Computed values

SCAN+rVV10 gives CoCl₂ (cobaltous chloride) (#164) a max. atomic spin moment ms of 2.634 Bohr magnetons and an energy relative to the R3̄m phase of -0.02 meV atom⁻¹. In experiments on CoCl2 (rhombohedral, R-3m), the ordered moment is 3.1 μB (for Co, neutron diffraction).
DFT (r2SCAN) gives Ba₂Mo₂N₄Sn (#2) (remark: the magnetic order is undecided) a maximum magnetic moment on an individual atom of 0.05 Bohr magnetons, a net magnetization of 0.00 T and an unsigned degree of spin polarisation at EF of 7 %.